Simulation summary

r²SCAN run on Mg2ZnN2 (space group P6_3/mmc) finished: volume of the conventional unit cell (10 atoms) = 137.2 Å³
EAM (force field) run on Cu5Co3 (space group Im-3m) finished: volume of the conventional unit cell (Z = 2) = 191.5 Å³